DFT results

| Formula | Symmetry | Functional | Remark | Result |
|---|---|---|---|---|
| Rb2PdTe | Cmcm | HSE06 hybrid DFT | - | cell volume V 570.4 Å³; number of formula units Z 4 |
| EuFe2PAs | I4mm | GGA-PBE | - | cell volume V 161.1 Å³; number of atoms in the cell 10 |
| BaIr2BP | I4mm | SevenNet-l3i5 (machine-learned potential) | - | cell volume V 190.1 Å³; number of formula units Z 2 |
| ordered Si0.5Ge0.5 | P3m1 | GFN1-xTB (tight binding) | - | cell volume V 231.5 Å³; number of atoms in the cell 10 |
| CsGaH2 | Pnma | r2SCAN meta-GGA | - | cell volume V 360.0 Å³; number of formula units Z 4 |
| Ba2PbSi2O6(SO4) | Pnma | r2SCAN meta-GGA | - | cell volume V 979.8 Å³; number of atoms in the cell 64 |
| SrInPuCl6 | P-31c | r2SCAN+U | - | cell volume V (Z = 2) 620.3 Å³ |
| MgVN2 | P2/c | r2SCAN meta-GGA | - | cell volume V (8 atoms) 74.96 Å³ |
| Sn5Si3 | Cm | HSE06 hybrid DFT | - | cell volume V 463.2 Å³; number of atoms in the cell 16; volume per atom 28.95 Å³ |
| Rh2Te3 | R-3c | r2SCAN meta-GGA | - | cell volume V (hexagonal axes, Z = 6) 695.4 Å³ |
| TiSn2O4 | C2/m | r2SCAN meta-GGA | - | cell volume V (Z = 2) 227.2 Å³; volume per atom 16.23 Å³ |
| LiLa2AuO2Se2 | P-4m2 | TM | - | cell volume V (Z = 1) 150.7 Å³ |
| Ag2In2TeSe3 | C2 | r2SCAN meta-GGA | - | cell volume V 471.8 Å³; number of atoms in the cell 16 |
| ordered Mg0.5Zn0.5O | I-42d | rigid-ion Morse (force field) | - | cell volume V 190.2 Å³; number of atoms in the cell 16 |
| LiTeO3F | C2/m | r2SCAN+D4 | - | cell volume V (24 atoms) 340.5 Å³ |
| SnPbSTe | Pmn21 | rev-vdW-DF2 | - | cell volume V 234.8 Å³; number of atoms in the cell 8; volume per atom 29.36 Å³ |
| LaAgSi | Cmcm | r2SCAN meta-GGA | - | cell volume V 284.0 Å³; number of atoms in the cell 12 |
| ZrTiVN4 | Cmc21 | GFN1-xTB (tight binding) | doubtful: it relaxed to a cell whose proportions differ from the given one's by over 8% | cell volume V (28 atoms) 244.5 Å³ |
| Hf5Si | R32 | rMS-RPBEl | - | cell volume V (hexagonal axes) 367.1 Å³; number of formula units Z 3 |
| HfSnTe4 | C2/m | HSE06+D3(BJ) | - | cell volume V 351.7 Å³; number of formula units Z 2 |
| cubic antiperovskite Mn3AgN | - | r2SCAN meta-GGA | - | cell volume V 65.15 Å³; number of atoms in the cell 5 |
| YPdZnGe2 | I-4m2 | r2SCAN+SOC | - | cell volume V 179.6 Å³; number of atoms in the cell 10; volume per atom 17.96 Å³ |
| InTe2 | C2/m | PET-OMAD-S (machine-learned potential) | - | cell volume V (Z = 4) 362.0 Å³ |
| KMn5O10 | C2/m | r2SCAN+U | - | cell volume V (32 atoms) 472.0 Å³ |
| WNbCu3Al3 | P4mm | BEEF-vdW | - | cell volume V 117.3 Å³; number of atoms in the cell 8 |
| TmPtOS2Cl | P-3m1 | vdW-DF-cx | - | cell volume V (12 atoms) 222.1 Å³; volume per atom 18.51 Å³ |
| Ta2Nb2CN2 | F222 | GGA-PBEsol | - | cell volume V 331.2 Å³; number of formula units Z 4 |
| TiTa3Mo4 | Cmm2 | EAM (force field) | - | cell volume V (16 atoms) 266.0 Å³ |
| InCdSb | P63mc | OFR2 | - | cell volume V (6 atoms) 162.1 Å³; volume per atom 27.02 Å³ |
| rhombohedral perovskite BiAlO3 | - | PET-OMAD-S (machine-learned potential) | - | cell volume V (hexagonal axes) 330.5 Å³; number of formula units Z 6 |
| WAl2 | Fmmm | GGA-PBEsol | - | cell volume V (12 atoms) 181.3 Å³; volume per atom 15.11 Å³ |
| NaMoO2 | R-3m | GGA-PBEsol | - | cell volume V (hexagonal axes, Z = 3) 122.7 Å³ |